Within DFT-LDA, Co1 Fe1 Si2 Sn2 (C2) is found to have a cell volume V of 175.7 Å³, a number of atoms in the cell of 12 and a volume per atom of 14.64 Å³.